DFT results

high-temperature germanium disulphide, V_Ge, reduced coordinates (0.34, 0.5, 0.7), position 4e | r²SCAN+rVV10 with HSE06 band edges (remark: further charges may be stable) | (+2/+1) charge transition level above the VBM: 0.84 eV | (+2/+1) charge transition level below the CBM: 2.63 eV | (+1/0) charge transition level above the VBM: 1.05 eV | donor ionization energy (+1/0): 2.42 eV | (0/-2) charge transition level above the VBM: 2.31 eV | (0/-2) charge transition level below the CBM: 1.16 eV
orthorhombic diantimony triselenide (space group No. 62), Mg_Sb, 4c site (0.03, 0.25, 0.17) | DD-RSH-CAM | (+1/-1) charge transition level above the VBM: 0.42 eV | (+1/-1) charge transition level below the CBM: 0.96 eV
SrAg2SiS4 (space group I222), Ag vacancy | DD-RSH-CAM | acceptor ionization energy (0/-1): 0.04 eV | (0/-1) charge transition level below the CBM: 2.22 eV
strontium zinc sulfide (Sr2ZnS3) (space group No. 62), V_Zn | HSE06 hybrid DFT | (+2/0) charge transition level above the VBM: 0.65 eV | (+2/0) charge transition level below the CBM: 2.72 eV | (0/-2) charge transition level above the VBM: 1.26 eV | (0/-2) charge transition level below the CBM: 2.12 eV
chalcopyrite InAlAs2, Mg_In | DD-RSH-CAM | acceptor ionization energy (0/-1): 0.04 eV | (0/-1) charge transition level below the CBM: 1.76 eV
strontium zirconium oxide (Sr2ZrO4) (space group No. 55), V_Sr | HSE06 hybrid DFT | (+4/+2) charge transition level above the VBM: 0.36 eV | (+4/+2) charge transition level below the CBM: 4.75 eV | (+2/+1) charge transition level above the VBM: 0.80 eV | (+2/+1) charge transition level below the CBM: 4.31 eV
monoclinic HfO2 (space group P21/c), C on O's site next to N on O's site | PBE0 (remark: a level of C_O–N_O may be missing) | (+3/+2) charge transition level above the VBM: 3.25 eV | (+2/+1) charge transition level above the VBM: 3.59 eV | (+1/-3) charge transition level above the VBM: 4.08 eV
β-RbNdMo2O8, Nd_Rb | r²SCAN with HSE06 band edges (remark: 4f levels left out) | (+2/+1) charge transition level above the VBM: 4.28 eV | (+2/+1) charge transition level below the CBM: 0.85 eV
Bi2Se3 (dibismuth triselenide) (space group No. 12), Sn_Bi, atomic position 4i: 0.02, 0, 0.29 | r²SCAN+rVV10 with HSE06 band edges (remark: further charges may be stable) | (+1/-1) charge transition level above the VBM: 0.54 eV | (+1/-1) charge transition level below the CBM: 0.30 eV
strontium zinc phosphide (Sr2ZnP2) (space group No. 36), Tb_Sr, 4a site at (0, 0.03, 0) | r²SCAN+rVV10 with HSE06 band edges (remark: 4f levels left out) | (+1/0) charge transition level above the VBM: 1.52 eV | donor ionization energy (+1/0): 0.02 eV
barium palladium sulfide (BaPd2S4) (space group No. 11), V_Pd, reduced coordinates (0.52, 0.25, 0.01), position 2e | r²SCAN with HSE06 band edges (remark: further charges may be stable) | (+2/+1) charge transition level above the VBM: 0.31 eV | (+2/+1) charge transition level below the CBM: 1.47 eV | (-1/-2) charge transition level above the VBM: 1.44 eV | (-1/-2) charge transition level below the CBM: 0.34 eV
B8 baria, F_O | DD-RSH-CAM (remark: further charges may be stable) | (+1/0) charge transition level above the VBM: 4.93 eV | donor ionization energy (+1/0): 0.02 eV
CsNa8B21O36 (space group No. 82), Ba_Cs | HSE06 hybrid DFT | (+1/0) charge transition level above the VBM: 5.47 eV | donor ionization energy (+1/0): 1.09 eV | acceptor ionization energy (0/-1): 6.38 eV | (0/-1) charge transition level below the CBM: 0.17 eV
sinoite (disilicon dinitride oxide), V_N | HSE06 hybrid DFT (remark: v_N can rearrange into a lower defect; at or just beyond a band edge in HSE06) | (-2/-3) charge transition level above the VBM: 6.73 eV | (-2/-3) charge transition level below the CBM: -0.12 eV
LuNbO4 (lutetium orthoniobate) (space group No. 13), Cl_O, 4g site at (0.25, 0.07, 0.59) | r²SCAN with HSE06 band edges (remark: further charges may be stable) | (+1/0) charge transition level above the VBM: 3.95 eV
scheelite-type barium tungsten oxide, Ta_W | HSE06 hybrid DFT (remark: further charges may be stable) | (+1/-1) charge transition level above the VBM: 1.66 eV | (+1/-1) charge transition level below the CBM: 4.65 eV
cesium terbium zinc selenide (CsTbZnSe3) (space group No. 63), Fe_Zn | HSE06 hybrid DFT (remark: 4f levels left out) | (+1/0) charge transition level above the VBM: 0.65 eV | donor ionization energy (+1/0): 2.34 eV | acceptor ionization energy (0/-1): 2.23 eV | (0/-1) charge transition level below the CBM: 0.75 eV
LaSiBO5 stillwellite (space group No. 144), Be_B | r²SCAN with HSE06 band edges | acceptor ionization energy (0/-1): 1.62 eV | (0/-1) charge transition level below the CBM: 5.55 eV
PrInO3 (space group Pnma), Fe on In's site | r²SCAN with HSE06 band edges (remark: 4f levels left out) | (+2/+1) charge transition level above the VBM: 1.10 eV | (+2/+1) charge transition level below the CBM: 3.10 eV | (+1/0) charge transition level above the VBM: 1.39 eV | donor ionization energy (+1/0): 2.82 eV | acceptor ionization energy (0/-1): 3.41 eV
gamma-Y2Si2O7 (space group P21/c), As on Si's site | r²SCAN with HSE06 band edges | (+1/-1) charge transition level above the VBM: 3.79 eV | (+1/-1) charge transition level below the CBM: 2.94 eV | (-1/-3) charge transition level above the VBM: 5.78 eV | (-1/-3) charge transition level below the CBM: 0.95 eV
Ag2Ga2TeS3 (space group No. 5), H_i | HSE06 hybrid DFT | (+1/-1) charge transition level above the VBM: 1.59 eV | (+1/-1) charge transition level below the CBM: 0.33 eV
C7H6Cl2N4 (space group P21/c), N vacancy, site 4e at 0.23 0.74 0.64 | HSE06 hybrid DFT | (+1/0) charge transition level above the VBM: 0.32 eV | donor ionization energy (+1/0): 3.33 eV | acceptor ionization energy (0/-1): 3.29 eV | (0/-1) charge transition level below the CBM: 0.36 eV
Ba2B4Se13 (space group No. 14), Cl_Se, reduced coordinates (0.46, 0.23, 0.94), position 4e | HSE06 hybrid DFT | (+1/0) charge transition level above the VBM: 0.82 eV | donor ionization energy (+1/0): 1.43 eV | acceptor ionization energy (0/-1): 0.92 eV | (0/-1) charge transition level below the CBM: 1.33 eV
Al8SbAs7 (space group No. 216), V_As, 24g site at (0.5, 0.25, 0.25) | HSE06 hybrid DFT (remark: further charges may be stable) | (+1/-1) charge transition level above the VBM: 1.10 eV | (+1/-1) charge transition level below the CBM: 0.59 eV
CdAs2 (cadmium diarsenide) (space group No. 98), S_As | r²SCAN+rVV10 with HSE06 band edges (remark: further charges may be stable) | (+1/0) charge transition level above the VBM: 0.92 eV | donor ionization energy (+1/0): 0.01 eV
palmierite-type barium orthovanadate, O_i | DD-RSH-CAM | (-1/-2) charge transition level above the VBM: 4.64 eV | (-1/-2) charge transition level below the CBM: 2.59 eV
Ag2GaAlO4 (space group P-3m1), Al vacancy | r²SCAN with HSE06 band edges | (-2/-3) charge transition level above the VBM: 1.44 eV | (-2/-3) charge transition level below the CBM: 0.99 eV
Sn2(SO4)3 (space group No. 2), Cl_O, atomic position 2i: 0.32, 0.39, 0.86 | HSE06 hybrid DFT | (+1/-1) charge transition level above the VBM: 2.49 eV | (+1/-1) charge transition level below the CBM: 2.13 eV
antiperovskite Na3OCl, Ce_Na | r²SCAN with HSE06 band edges (remark: further charges may be stable) | (+3/+2) charge transition level above the VBM: 0.87 eV | (+3/+2) charge transition level below the CBM: 2.71 eV | (+2/+1) charge transition level above the VBM: 3.40 eV | (+2/+1) charge transition level below the CBM: 0.18 eV
wurtzite GaAs (space group P63mc), Ga vacancy | r²SCAN with HSE06 band edges (remark: further charges may be stable) | (-2/-3) charge transition level above the VBM: 0.64 eV | (-2/-3) charge transition level below the CBM: 0.71 eV
Ag2InGaSe4 (space group I-4), In vacancy | r²SCAN+rVV10 with HSE06 band edges (remark: further charges may be stable) | (-2/-3) charge transition level above the VBM: 1.13 eV | (-2/-3) charge transition level below the CBM: 0.05 eV
NbO(AsO4) (space group No. 85), H_i | r²SCAN with HSE06 band edges | (+1/-1) charge transition level above the VBM: 3.79 eV | (+1/-1) charge transition level below the CBM: 1.04 eV